Computed values

crystal	symmetry	case	theory	remark	result
InMg2S8Ti3	No. 166	-	HSE06	-	magnitude of the largest Ti magnetic moment within atomic spheres 0.81 μ_B
C18H17FO2S	No. 2	-	r2SCAN+rVV10	-	average C Bader charge 0.05 e; average H Bader charge 0.06 e; average O Bader charge -1.25 e; average S Bader charge 1.39 e; average F Bader charge -0.69 e
GeO2(21-30) surface	No. 190	-	r2SCAN	perhaps lowered by a distortion	specific surface energy 1.07 J/m2
Al5CeCu2	No. 71	-	r2SCAN	-	per-atom electron population of the occupied Al(3p) states 2.3; DOS-weighted average of E − EF over occupied Al 3p states -3.78 eV
Ir6PbGe5	R32	-	r2SCAN	-	D(E) averaged from about 0.4 eV below to about 0.4 eV above EF 0.378 states/eV per atom; maximum zone-centre phonon frequency ω_max of the modelled cell 239.4 cm-1; IrPb–IrGe mixing energy (P63/mmc endmembers as reference) -26.77 meV atom⁻¹
Mg3O7Zn4	No. 44	In_Mg (site 2 of 2), 1/6 substitution	PBEsol	-	substitutional energy 3.23 eV
CdSeTe2Zn2	No. 3	uniaxially strained by +1.2% along [010]	LDA	-	average volume per atom 24.7 A^3/atom
HfN5Sc5	No. 12	-	r2SCAN	-	electron count per formula unit in the interstitial region 0.64
AgSbSe3Sr	No. 11	-	r2SCAN+rVV10	-	incompressibility 43 GPa
La2Rb3ScTe6	No. 12	-	r2SCAN+rVV10	-	normalized first moment of the occupied Sc 3d projected density of states about the VBM -1.57 eV; per-atom electron population of the occupied Te(5s) states 1.8; normalized first moment of the occupied Te 5s projected density of states about the VBM -9.78 eV; per-atom electron population of the occupied Te(5p) states 4.8; normalized first moment of the occupied Te 5p projected density of states about the VBM -1.42 eV
BiPd4Sb3Sr2	No. 115	-	r2SCAN	-	average Sr Bader charge 1.44 e; average Pd Bader charge -0.66 e; average Bi Bader charge 0.14 e; average Sb Bader charge -0.13 e
AgO8Pd4	No. 166	-	r2SCAN	-	Vzz(Ag) -2.89 ×10²¹ V/m²; quadrupole asymmetry parameter for silver 0.00
HfF4	P21/c	at 600 K	r2SCAN	-	lattice contribution to the thermal conductivity 2.6 W m-1 K-1; isotopically pure lattice thermal conductivity 2.6 W m-1 K-1; κL at 100 nm grain size 2.3 W m-1 K-1; thermal diffusivity of the lattice 0.77 mm²/s; constant-volume volumetric heat capacity ρc_v 3.33 MJ/(m³ K); anharmonic phonon linewidth as a percentage of phonon frequency (weighted by heat capacity) 5.5
IK3O5	No. 129	-	r2SCAN	-	average electron effective mass 0.76 mₑ
MoSeTe	No. 160	-	r2SCAN+rVV10	-	average volume per atom 23.1 A^3/atom
Cs2F7Nb	No. 15	-	r2SCAN	-	c-axis hole effective mass 15 mₑ; hole effective mass along [010] 31 mₑ
O8PuRbS2	No. 13	-	r2SCAN+U	-	per-atom electron population of the occupied S(3p) states 1.2; normalized first moment of the occupied S 3p projected density of states about the VBM -8.25 eV; per-atom electron population of the occupied O(2p) states 4.8; normalized first moment of the occupied O 2p projected density of states about the VBM -4.95 eV
Al2As5Ga4Sb	No. 156	-	r2SCAN+rVV10	-	enthalpy of formation -0.42 eV atom⁻¹
Ba2NpO6Sr	No. 14	-	r2SCAN+U	-	average Ba Bader charge 1.58 e; average Sr Bader charge 1.60 e; average Np Bader charge 2.77 e; average O Bader charge -1.26 e
ZrPd5Sb	P4/mmm	-	r2SCAN	-	ε″ (interband, 0.5 eV) 29; ε″ (interband, 0.75 eV) 57; ε″ (interband, 1 eV) 33; ε″ (interband, 1.25 eV) 25; ε″ (interband, 1.5 eV) 31; ε″ (interband, 2 eV) 33
AuTe4V	No. 10	-	r2SCAN+rVV10	-	total magnetic moment per atom 0.00 μB/atom
BiTaTi2	No. 123	-	LDA	-	D(E) averaged from about 0.2 eV below to about 0.2 eV above EF 0.723 states/eV per atom; average vF 3.495 10⁵ m/s
β-Ca2O4Si	No. 14	H_i	r2SCAN with HSE06 band edges	-	(+/-) charge transition level above the VBM 4.05 eV; (+/-) charge transition level below the CBM 2.59 eV
Ca2C	Fm-3m	-	HSE06	-	calculated direct band gap 0.83 eV; mass per unit volume 2.48 g/cm3